Simulation summary

Within DFT-r2SCAN, YZnGe (P63/mmc) is found to have an E_above_hull of 35 meV atom⁻¹, a cohesive energy per atom of 3.90 eV atom⁻¹, a DOS at the Fermi level of 0.44 per eV per atom, a Sommerfeld parameter γ from the bare DOS at E$_F$ of 3.12 mJ/(mol K²) and a density of 6.22 g/cc.
Within DFT-r2SCAN, Ba$_2$Pd$_2$Sn (No. 71) is found to have an E_above_hull of 56 meV atom⁻¹, a cohesive energy per atom of 3.81 eV atom⁻¹, a DOS at the Fermi level of 0.55 per eV per atom, a Sommerfeld parameter γ from the bare DOS at E$_F$ of 6.45 mJ/(mol K²), a density of 7.15 g/cc and a formation energy with SOC of -0.703 eV atom⁻¹.
Hf$_2$MoCo (No. 225) was studied in DFT-r2SCAN, where its E_above_hull equals 133 meV atom⁻¹, its cohesive energy per atom equals 5.91 eV atom⁻¹, its DOS at the Fermi level equals 0.69 per eV per atom, its Sommerfeld parameter γ from the bare DOS at E$_F$ equals 6.48 mJ/(mol K²), its density equals 12.61 g/cc and its formation energy with SOC equals -0.148 eV atom⁻¹.
Sc$_6$Co$_5$Ru (No. 71) was studied in DFT-r2SCAN, where its E_above_hull equals 10 meV atom⁻¹, its cohesive energy per atom equals 4.85 eV atom⁻¹, its DOS at the Fermi level equals 0.26 per eV per atom, its Sommerfeld parameter γ from the bare DOS at E$_F$ equals 7.3 mJ/(mol K²) and its density equals 5.89 g/cc.